DFT results

## tetragonal OsRhAl2 (I4/mmm, tetragonal)
DFT-r2SCAN results
mass density: 10.82 g/cm³
energy relative to competing phases: 5 meV atom⁻¹
E_coh: 6.02 eV per atom
DOS at the Fermi level: 0.30 per eV per atom

## orthorhombic Ni2Si
DFT-r2SCAN results
mass density: 7.56 g/cm³
energy relative to competing phases: -46 meV atom⁻¹
E_coh: 5.19 eV per atom
DOS at the Fermi level: 0.47 per eV per atom
experiment: density 7.2 g/cm³ (290 K)

## trigonal KCeNi2P2 (P-3m1, trigonal)
DFT-r2SCAN results
mass density: 5.05 g/cm³
energy relative to competing phases: 46 meV atom⁻¹
E_coh: 4.36 eV per atom
DOS at the Fermi level: 0.37 per eV per atom

## rhombohedral Li2Zr2NbN4 (R-3m, rhombohedral)
DFT-r2SCAN results
mass density: 5.99 g/cm³
E_coh: 5.87 eV per atom
DOS at the Fermi level: 0.222 per eV per atom

## rhombohedral Li9Hg (R-3m, rhombohedral)
DFT-r2SCAN results
mass density: 2.28 g/cm³
energy relative to competing phases: 8 meV atom⁻¹
E_coh: 1.58 eV per atom
DOS at the Fermi level: 0.42 per eV per atom

## rhombohedral Ni2MnOsO6 (R3, rhombohedral)
r²SCAN+U results
mass density: 7.50 g/cm³
energy relative to competing phases: 59 meV atom⁻¹
DOS at the Fermi level: 0.14 per eV per atom

## monoclinic RbPdAuCl4 (P2_1/c, monoclinic)
DFT-r2SCAN results
mass density: 4.51 g/cm³
energy relative to competing phases: 37 meV atom⁻¹
E_coh: 2.95 eV per atom

## trigonal KBaCu2Sb2 (P-3m1, trigonal)
DFT-r2SCAN results
mass density: 5.15 g/cm³
energy relative to competing phases: 48 meV atom⁻¹
E_coh: 3.19 eV per atom
DOS at the Fermi level: 0.24 per eV per atom

## tetragonal Rb2Sn2Po7 (P4/mbm, tetragonal)
r²SCAN+rVV10 results
mass density: 6.65 g/cm³
E_coh: 2.70 eV per atom

## ScZr2Ni9 (P63/mmc)
DFT-r2SCAN results
mass density: 8.23 g/cm³
energy relative to competing phases: 13 meV atom⁻¹
E_coh: 5.19 eV per atom
DOS at the Fermi level: 0.58 per eV per atom

## tetragonal LaZnPO (P4/nmm, tetragonal)
DFT-PBE results
mass density: 5.69 g/cm³
energy relative to competing phases: 7 meV atom⁻¹
E_coh: 4.87 eV per atom

## hexagonal BaSn5 (P6/mmm, hexagonal)
DFT (LDA) results
mass density: 7.21 g/cm³
DOS at the Fermi level: 0.45 per eV per atom

## hexagonal YNiIn (P-62m, hexagonal)
DFT-r2SCAN results
mass density: 7.26 g/cm³
E_coh: 4.27 eV per atom
DOS at the Fermi level: 0.88 per eV per atom

## triclinic Na3BS3 (P-1, triclinic)
DFT-PBE results
mass density: 1.97 g/cm³
energy relative to competing phases: 6 meV atom⁻¹
E_coh: 3.62 eV per atom

## YFeO3 (P63/mmc)
r²SCAN+rVV10 results
mass density: 5.15 g/cm³
energy relative to competing phases: 54 meV atom⁻¹
E_coh: 6.38 eV per atom
experiment: YFeO3 (perovskite, Pnma): density 5.667 g/cm³ (from unit-cell volume)

## orthorhombic WIrB4 (Pmma, orthorhombic)
DFT-r2SCAN results
mass density: 12.48 g/cm³
energy relative to competing phases: 6 meV atom⁻¹
E_coh: 6.93 eV per atom
DOS at the Fermi level: 0.24 per eV per atom

## monoclinic Mn2As2O7 (C2, monoclinic)
r²SCAN+U results
mass density: 4.41 g/cm³
energy relative to competing phases: -14 meV atom⁻¹

## hexagonal Hf3Zn4Ge2 (P-62m, hexagonal)
DFT-r2SCAN results
mass density: 10.51 g/cm³
E_coh: 4.00 eV per atom
DOS at the Fermi level: 0.57 per eV per atom

## SeOBr2 (I-4)
r²SCAN+D4 results
mass density: 3.59 g/cm³
energy relative to competing phases: 36 meV atom⁻¹
experiment: SeOBr2 (phase not stated): density 3.38 g/cm³ (298 K)

## Na3InP2 (P21/c)
DFT-r2SCAN results
mass density: 3.10 g/cm³
energy relative to competing phases: -71 meV atom⁻¹
E_coh: 2.61 eV per atom

## KLiFe2O4 (P21)
DFT-r2SCAN results
mass density: 3.18 g/cm³
energy relative to competing phases: 38 meV atom⁻¹
E_coh: 4.72 eV per atom

## UIn3 (Pm-3m)
DFT-r2SCAN results
mass density: 9.74 g/cm³
energy relative to competing phases: -129 meV atom⁻¹
E_coh: 3.47 eV per atom
DOS at the Fermi level: 0.46 per eV per atom

## K3Mn2OsH9 (R-3m)
r²SCAN+rVV10 results
mass density: 3.58 g/cm³
energy relative to competing phases: 23 meV atom⁻¹
E_coh: 2.88 eV per atom

## V3Cu11Sb2 (P4mm)
DFT (LDA) results
mass density: 9.15 g/cm³
DOS at the Fermi level: 0.36 per eV per atom

## trigonal MgMnInTe3 (P3m1, trigonal)
r²SCAN+rVV10 results
mass density: 4.82 g/cm³
energy relative to competing phases: 43 meV atom⁻¹
E_coh: 3.20 eV per atom

## hexagonal UNi2 (P6_3/mmc, hexagonal)
DFT-r2SCAN results
mass density: 13.86 g/cm³
experiment: density 13.46 g/cm³ (C14)

## monoclinic Li3YI6 (C2, monoclinic)
DFT-r2SCAN results
mass density: 4.21 g/cm³
energy relative to competing phases: 16 meV atom⁻¹
E_coh: 3.12 eV per atom

## tetragonal FePt2Cu (P4/mmm, tetragonal)
DFT-r2SCAN results
mass density: 15.46 g/cm³
E_coh: 5.29 eV per atom
DOS at the Fermi level: 0.29 per eV per atom
experiment: density 15.6 g/cm³ (tulameenite, calculated from lattice constants, X-ray cell)

## tetragonal CeTi2Si2 (I4/mmm, tetragonal)
DFT-PBE results
mass density: 5.15 g/cm³
energy relative to competing phases: 44 meV atom⁻¹
E_coh: 5.49 eV per atom
DOS at the Fermi level: 1.22 per eV per atom

## tetragonal AgF4 (I4_1md, tetragonal)
DFT-PBE results
mass density: 4.05 g/cm³
energy relative to competing phases: 55 meV atom⁻¹
E_coh: 2.20 eV per atom
DOS at the Fermi level: 0.27 per eV per atom

## monoclinic CsCu3Si4O12 (C2/m, monoclinic)
DFT-r2SCAN results
mass density: 4.10 g/cm³
energy relative to competing phases: 25 meV atom⁻¹
E_coh: 5.45 eV per atom
DOS at the Fermi level: 0.21 per eV per atom

## Sr2ScSbO6 (P21/c)
DFT-r2SCAN results
mass density: 5.58 g/cm³
energy relative to competing phases: -95 meV atom⁻¹
E_coh: 5.69 eV per atom
experiment: Sr2ScSbO6 (tetragonal): density 5.49 g/cm³